Ca3AsP in P21/c by r²SCAN+rVV10 and r²SCAN → electron–LO-phonon coupling constant α_e 0.801, polaron binding energy for electrons 26 meV, m*_pol (electron) 0.37 m_0, hole Fröhlich parameter α_h 1.58, binding energy E_pol of a hole polaron 51 meV, polaron-renormalized hole effective mass 1.5 m_0
Ca2Sb2O7 in Fd-3m, (331) surface by r²SCAN+rVV10 (remark: may be polar) → surface energy 1.9 J/m^2
YScN2 in R-3m, 600 K by r2SCAN → lattice thermal conductivity along the a axis 7.0 W/(m K), lattice contribution to the b-axis thermal conductivity 7.0 W/(m K), c-axis lattice thermal conductivity 6.9 W/(m K)
amorphous 70Ta2O5-18Nb2O5-12Bi2O3 (mol%) by r2SCAN (remark: a learned potential made the glass) → static relative permittivity ε_r 21.163
Wadsley–Roth Nb9VO25(100) slab, O-terminated, with Nb (out of NbO), O (out of NbO2), half a layer of O, NbO (out of NbO2), O (out of NbO) and O beneath, from the bulk band edges by r2SCAN → surface electron affinity (EA) 3.9 eV
changchengite (BiIrS), point defect Br(S) by HSE06 (remark: further charges may be stable) → (+/0) thermodynamic transition level above the valence band edge 1.39 eV, (+/0) thermodynamic transition level below the conduction band edge 0.01 eV
CsCaCrF6 in Imma by HSE06 → magnitude of the largest Cr magnetic moment within atomic spheres 2.42 μB
La4NiGe3 in Pmm2 by r2SCAN → Ge 4s electron count per atom (filled states) 1.3, centroid of the occupied Ge 4s PDOS (E_F = 0) -8.31 eV, Ge 4p electron count per atom (filled states) 2.8, centroid of the occupied Ge 4p PDOS (E_F = 0) -2.32 eV
rock-salt InAs in Fm-3m, +1% biaxial strain in the (001) plane by r²SCAN+SOC → density of electronic states g(E) within roughly 0.2 eV on either side of the Fermi level 0.551 states/eV per atom, average v_F 7.613 10⁵ m/s, strain energy E_s 2.450 meV atom⁻¹, ⟨σ_∥⟩ (tension positive) 1.634 GPa
Mg2Pd4InSn in R-3m by r2SCAN → shear modulus of elasticity 40.1 GPa, Young's modulus E 108 GPa, Poisson's ratio 0.35, volumetric mass density 8.82 g/cc, modulus of hydrostatic compression 124 GPa, universal elastic anisotropy (A_U) 2.4
Fe6PtNi2 in C2/m, (100) surface, 10.5 Å film by HSE06 → density of electronic states g(E) within roughly 0.2 eV on either side of the Fermi level 0.256 states/eV per atom, DOS spin polarization near E_F -17.88 %, maximum site-projected spin moment 3.413 μB
La2PdCu3Ge4 in P-4m2 by r2SCAN → orbital-resolved DOS at E_F for La 5d (eV⁻¹ per La atom) 0.50, orbital-resolved DOS at E_F for La 4f (eV⁻¹ per La atom) 0.080, orbital-resolved DOS at E_F for Pd 4d (eV⁻¹ per Pd atom) 0.31, orbital-resolved DOS at E_F for Cu 3d (eV⁻¹ per Cu atom) 0.12, orbital-resolved DOS at E_F for Ge 4s (eV⁻¹ per Ge atom) 0.041, orbital-resolved DOS at E_F for Ge 4p (eV⁻¹ per Ge atom) 0.36
GaGeO3 in P-31m by r²SCAN with the gap of HSE06, with independent particles → film k at 193 nm 0.43, film n at 193 nm 2.15
Bi3As in R3m by r²SCAN+rVV10 → energy width ΔE of the hyperbolic window 0.00 eV, absorptive part ε_2 of the interband dielectric function averaged from 800 to 2500 nm 62
RhNiCu2(010) slab in C2/m, d_slab = 3.8 Å by HSE06 → net magnetization 0.5 μ_B/atom
Tl2HfO3 in P21/m by r²SCAN+rVV10 shifted to the HSE06 gap → calculated optical absorption onset relative to E_g 0.35 eV, direct optical absorption onset E_onset at 10 μm⁻¹ 2.47 eV, α at 589 nm (direct transitions only) 0.00 per μm, ideal PCE at 0.5 μm absorber thickness (direct transitions only) 12.0 %
SrBe3O4 in P-62c by r2SCAN → volumetric mass density 3.65 g/cc, energy above the lowest-energy combination of other phases -10 meV atom⁻¹, cohesive energy per atom 6.06 eV per atom
Ag2CdSiTe2Se2 in C2, point defect F(Te), defect formation energy minimized over growth conditions by r²SCAN+rVV10 with HSE06 band edges → formation energy (charge +1, Fermi level at VBM) 0.70 eV, formation energy (charge 0, Fermi level at VBM) 2.01 eV, formation energy (charge -1, Fermi level at VBM) 3.47 eV
Pd16S7 in I-43m by r2SCAN (remark: metallic, and in good metals electrons carry most of the heat) → electronic thermal conductivity κ_e at 300 K estimated using the Wiedemann-Franz law 3.8 W/(m K), Pugh's ratio B/G 4.15, longitudinal wave speed c_L 4.64 km s⁻¹, transverse sound velocity 1.98 km s⁻¹, average sound speed v_avg 2.24 km s⁻¹, T_Debye 265 K, κ_min 0.76 W/(m K)
Cu2HgSiTe2Se2 in C2, point defect V(Te), defect formation energy minimized over growth conditions by r²SCAN+rVV10 with HSE06 band edges → formation energy (charge +2, Fermi level at VBM) 1.93 eV, formation energy (charge +1, Fermi level at VBM) 2.43 eV, formation energy (charge 0, Fermi level at VBM) 1.47 eV, formation energy (charge -1, Fermi level at VBM) 1.97 eV, formation energy (charge -2, Fermi level at VBM) 2.94 eV
SrCaPb in Pnma, 600 K by r2SCAN → lattice thermal conductivity along the a axis 0.66 W/(m K), lattice contribution to the b-axis thermal conductivity 0.75 W/(m K), c-axis lattice thermal conductivity 0.66 W/(m K)
Fe2Co3Si in Cmmm by r2SCAN → net magnetization 1.8 μ_B/atom
NbBr2Cl2(010) slab in Immm by r²SCAN+rVV10 → surface energy 0.1 J/m^2
Mg3Au4In in P4/mmm by r2SCAN → shear modulus of elasticity 27.2 GPa, Young's modulus E 74.4 GPa, Poisson's ratio 0.37, volumetric mass density 11.2 g/cc, modulus of hydrostatic compression 95.3 GPa, universal elastic anisotropy (A_U) 3.3